Q: What does PET-OMAD-S (machine-learned potential) give for the Ir-Ru compound Ir2Ru [No. 71]?
A: The cell volume V (Z = 2) is 82.86 Å³.